When S_i⁰ in WVS2Se2 (Pm) (24-atom cell) is calculated with PBEsol+DMFT, the largest lasting moment of a d shell in the paramagnet is 0.549 μB and the largest instantaneous moment of a d shell is 1.849 μB.
We ran PBEsol+DMFT on the (001) face of CrIrCo2 (Cmcm) (8.0 Å film) and found that its largest lasting moment of a d shell in the paramagnet is 1.432 μB, its largest instantaneous moment of a d shell is 2.592 μB and its mass enhancement of the quasiparticles is 1.814.